According to DFT (r2SCAN), LiTi6Nb3O20 (space group Cmm2) has a density of 4.57 g/cm³, an energy above competing phases of 29 meV/atom and a cohesive energy of 6.64 eV/atom.
According to DFT (PBE), CeRh2Al5 (space group Immm) has a largest atomic moment of 0.66 μB, a magnetisation of 0.06 T, a size of the spin polarisation at Fermi level of 41 % and a lead of parallel spins over the best other order of 1 meV per magnetic atom.